r2SCAN with HSE06 band edges gives NiP on AlGaN2(10-10) (remark: this method failed its lab check) a barrier height Φ_Bn of 1.90 eV and a barrier height Φ_Bp of 2.28 eV. DFT (r2SCAN) predicts that InZn2Sc (P4/mmm) has a maximum ρλ over the transport axes of 10.2 ×10⁻¹⁶ Ω m². DFT (r2SCAN) predicts that a (11-20) slab of Al3PtRu4Ti2 (R3m) (8.5 Å film) has a surface energy of 2.57 J/m2. r2SCAN+U+rVV10 predicts that Mn5CuO12 (C2/m) has a ΔE_hull of 126 meV atom⁻¹ and a calculated density of 4.71 g/cm³. hybrid DFT (HSE06) gives NaK5P2 (P63/mmc) a theoretical direct gap E_g^dir of 0.80 eV and a bandgap calculated with spin–orbit coupling (SOC) of 0.72 eV. DFT (r2SCAN) gives GaNi6Ge (Fm-3m) a CIELAB lightness L* of 86, a CIELAB a* (+ red, − green) of -3, a CIE b* of 7 and a C*_ab of 7. PET-OMat-S (machine-learned potential) gives Hf4GeSi (I422) a bulk modulus B_0 of 133 GPa. r2SCAN + SOC gives FeSrTeO6 (C2) a spin contribution to the magnetization of 0.38 T.